First-principles data

1. BN (No. 194): rVV10 unit cell volume (4 atoms) 36.67 Å³
2. HfZr5Au2Ag (No. 42): MACE-MPA-0 (machine-learned potential) unit cell volume (36 atoms) 761.0 Å³
3. Al2H5F (C2): r2SCAN unit cell volume (16 atoms) 142.0 Å³
4. Sc4ZrZn (No. 123): BEEF-vdW unit cell volume 134.9 Å³, number of atoms in the cell 6
5. Tl2VBr5 (No. 63): r2SCAN+U+rVV10 unit cell volume (32 atoms) 1025 Å³
6. LiPt7 (Fm-3m): PBE unit cell volume (Z = 4) 484.2 Å³
7. K4MgAs2 (R-3m): r2SCAN+rVV10 unit cell volume (hexagonal axes) 801.6 Å³, number of atoms in the cell 21
8. GaAl2Bi3 (No. 156): PBEsol unit cell volume 382.6 Å³, number of formula units Z 2, volume per atom 31.88 Å³
9. Ti3MoAl2 (No. 65): PET-OMat-S (machine-learned potential) unit cell volume (24 atoms) 387.9 Å³
10. Na3Sc2TiSe6 (No. 164): r2SCAN unit cell volume (12 atoms) 268.8 Å³, volume per atom 22.40 Å³
11. Ni2Se (No. 63): r2SCAN unit cell volume 192.4 Å³, number of atoms in the cell 12
12. C4H12Br4FeN (No. 216): rVV10 unit cell volume (Z = 4) 1294 Å³
13. LuScSi (I4/mmm): r2SCAN unit cell volume 261.2 Å³, number of formula units Z 4
14. NaBaAgH4 (No. 156): r2SCAN unit cell volume (14 atoms) 217.4 Å³
15. Mg2MoInO6 (No. 146): HSE06 unit cell volume (hexagonal axes, 30 atoms) 331.0 Å³
16. Cu2InAlO4 (No. 164): SevenNet-0 (machine-learned potential) unit cell volume 97.25 Å³, number of atoms in the cell 8
17. TaNbCN (No. 156): PET-OMAD-S (machine-learned potential) unit cell volume 43.89 Å³, number of formula units Z 1, volume per atom 10.97 Å³
18. InSb (No. 129): rev-vdW-DF2 unit cell volume (Z = 2) 110.6 Å³, volume per atom 27.64 Å³
19. rock-salt CdTe (No. 225): PBE unit cell volume 231.0 Å³, number of formula units Z 4
20. PbZr31O64 (No. 111): r2SCAN unit cell volume (Z = 1) 1091 Å³
21. YNi (No. 11): MACE-MPA-0 (machine-learned potential) unit cell volume (4 atoms) 81.36 Å³
22. TaPdHg2 (No. 123): LDA unit cell volume (4 atoms) 70.17 Å³
23. BaInPbH (No. 156): HSE06 unit cell volume 110.1 Å³, number of atoms in the cell 4
24. Li8ZrO6 (No. 148): PBEsol unit cell volume (hexagonal axes) 397.8 Å³, number of atoms in the cell 45, volume per atom 8.840 Å³
25. Ba3AgSn3 (No. 12): r2SCAN+rVV10 unit cell volume 994.3 Å³, number of formula units Z 4
26. Ti4CN3 (P2/m): HSE12 unit cell volume 75.59 Å³, number of atoms in the cell 8
27. zinc-blende AlP: PBE+D3 unit cell volume 164.3 Å³, number of atoms in the cell 8
28. WNF (No. 129): r2SCAN unit cell volume (Z = 16) 687.8 Å³
29. MnAu2 (No. 139): r2SCAN unit cell volume (Z = 2) 100.6 Å³
30. In2Te3 (No. 44): PBE+D3(BJ) unit cell volume (Z = 2) 355.1 Å³, volume per atom 35.51 Å³
31. MgZr2In (No. 123): HSE06 unit cell volume 87.06 Å³, number of formula units Z 1
32. BaSrZr2O6 (No. 25): PBEsol unit cell volume 144.0 Å³, number of atoms in the cell 10